Computed values

| crystal | space group | case | functional | longitudinal speed of sound in a polycrystal [km/s] | transverse speed of sound in a polycrystal [km/s] | elastic Debye temperature [K] |
|---|---|---|---|---|---|---|
| trigonal GaBNP | P3m1, no. 156 | +2.4% (0001) biaxial strain | DFT (PBEsol) | 8.236 | 5.123 | 729.9 |